Electrons in Ca3Cu2Zn2P4 [P-3m1] was studied in HSE06+SOC, where its Seebeck coefficient at 600 K (doping 1e+18 per cm³) equals -587 μV/K, its Seebeck coefficient at 600 K (doping 1e+19 per cm³) equals -459 μV/K, its Seebeck coefficient at 600 K (doping 1e+20 per cm³) equals -269 μV/K and its Seebeck coefficient at 600 K (doping 1e+21 per cm³) equals -114 μV/K.
Within r²SCAN+SOC, electrons in BiB4O6(OH)3 [P-1] (remark: The electrons are so heavy that they may hop rather than move in bands, which the calculation assumes) is found to have a Seebeck coefficient at 600 K (doping 1e+18 per cm³) of -734 μV/K, a Seebeck coefficient at 600 K (doping 1e+19 per cm³) of -536 μV/K, a Seebeck coefficient at 600 K (doping 1e+20 per cm³) of -337 μV/K and a Seebeck coefficient at 600 K (doping 1e+21 per cm³) of -137 μV/K.
CB electrons in cubic Sr3B2N4 [Pm-3m] was studied in r²SCAN+SOC, where its Seebeck coefficient at 600 K (doping 1e+18 per cm³) equals -465 μV/K, its Seebeck coefficient at 600 K (doping 1e+19 per cm³) equals -270 μV/K and its Seebeck coefficient at 600 K (doping 1e+20 per cm³) equals -104 μV/K.
CB electrons in monoclinic ZnH2C4O4 [C2/c] was studied in HSE06+SOC, where its Seebeck coefficient at 600 K (doping 1e+18 per cm³) equals -764 μV/K, its Seebeck coefficient at 600 K (doping 1e+19 per cm³) equals -566 μV/K, its Seebeck coefficient at 600 K (doping 1e+20 per cm³) equals -368 μV/K and its Seebeck coefficient at 600 K (doping 1e+21 per cm³) equals -170 μV/K.